DFT (r2SCAN) run on Au2Y (I4/mmm, no. 139) finished: volume of the conventional unit cell (6 atoms) = 125.2 Å³
r2SCAN+U run on CoOF (Pmn21) finished: volume of the conventional unit cell (Z = 2) = 62.82 Å³